{"compound": "Ag₂MnAlSe₄", "space_group": "I4̄", "system": "(110)-oriented surface, Se termination above AgAl", "method": "r2SCAN+rVV10", "electron work function [eV]": 5.87}
{"compound": "RbZn2(HPO4)(PO4)", "space_group": "P-1", "method": "r2SCAN", "unsigned quadrupole coupling constant (QCC) of H [MHz]": 0.184, "highest zero-field quadrupole resonance frequency of the H nuclei [MHz]": 0.144}
{"compound": "TlP₅", "space_group": "Pmc2₁", "method": "r2SCAN with spin–orbit coupling", "remark": "The undoped crystal's own electrons and holes change the coefficient by 10 μV/K or more up to 10¹⁸ per cm³ at 900 K, and the second set's often at heavier doping and lower temperature too. Those values hang on the gap, and on giving electrons and holes the same relaxation time. r2SCAN usually makes a gap too narrow. HSE06 gives these bands a gap of 1.67 eV", "undoped a-axis Seebeck coefficient at 900 K [μV/K]": 329, "intrinsic b-axis thermopower at 900 K [μV/K]": -319, "undoped thermopower at 900 K with ∇T along c [μV/K]": -693}
{"compound": "Hf₃Zr₃GaBi₂", "space_group": "P6̄2m", "system": "+4.5% (112̄0) biaxial strain", "method": "MACE-MPA-0 (machine-learned potential)", "volume [Å³ per atom]": 23.5}
{"compound": "Ga₂Al₄N₃As₃", "space_group": "P3m1", "method": "PET-MAD-S 1.6 (machine-learned potential)", "wavenumber of the lowest-lying optical phonon at the Brillouin zone centre (negative if imaginary) [cm-1]": 47.77}
{"compound": "YBr₂F", "space_group": "P6₃/mmc", "method": "r2SCAN+rVV10", "effective mass of holes in the a–b plane [m_0]": 3.4, "hole eff. mass (c direction) [m_0]": 0.53}
{"compound": "Ca₂Pd₂Ag", "space_group": "C2/m", "system": "substitutional Cd impurity at the Ag site, 1/6 substitution", "method": "N12", "N(E) within ~0.4 eV of EF [states/eV per atom]": 0.376}
{"compound": "CsYCdSe₃", "space_group": "Cmcm", "system": "electrons as charge carriers", "method": "HSE06 with spin–orbit coupling", "maximum power factor divided by relaxation time at 300 K [×10¹⁰ W/(m K² s)]": 7.8, "maximum power factor divided by relaxation time at 600 K [×10¹⁰ W/(m K² s)]": 22, "maximum power factor divided by relaxation time at 900 K [×10¹⁰ W/(m K² s)]": 38}
{"compound": "Hf2TiC3", "space_group": "Immm", "system": "double counting: fixed, bands: r2scan, kelvin: 600", "method": "r2SCAN+DMFT at 600 K with a fixed double counting", "magnetic-ion contribution to the states at the poorer edge of the DMFT gap (0 if there is no gap or a wide band sets it) [%]": 0.00}
{"compound": "Bi₂S₂Te", "space_group": "Cm", "method": "PBEsol+D3", "calculated VBM–CBM gap [eV]": 0.51}
{"compound": "Pt₆AgB₃", "space_group": "Cm", "method": "r2SCAN", "electric field gradient Vzz at Ag [×10²¹ V/m²]": 6.55, "η of the EFG at Ag": 0.32}
{"compound": "Cs₃Hg₂Br₇", "space_group": "Cmmm", "method": "r2SCAN+rVV10", "E(VB) − E(VB−1) [eV]": 0.04}
{"compound": "BaCaSi", "space_group": "Pnma", "system": "(100)-oriented surface, Ba termination above Ca, from the bulk band edges", "method": "HSE06", "E_vac − E_CBM [eV]": 1.45}
{"compound": "Sc₂ReB₆", "space_group": "Pbam", "method": "r2SCAN", "C44 [GPa]": 199, "C55 [GPa]": 213, "C66 [GPa]": 227}
{"compound": "Sc₂OSe₂", "space_group": "C2/m", "method": "r2SCAN with spin–orbit coupling", "intrinsic σ/τ at 900 K [×10¹⁸ per Ω m s]": 0.0016}
{"compound": "K₂NaI₃", "space_group": "Immm", "system": "(100)-oriented surface, slab thickness = 4.8 Å", "method": "PET-OMat-S (machine-learned potential)", "surface formation energy [J/m²]": 0.12}